Computed values

We ran r2SCAN, against HSE06's band edges on Ca on Hf's site in HfZrO4 (space group P21/c) and found that its deepest defect level measured from the nearest band edge is 0.90 eV.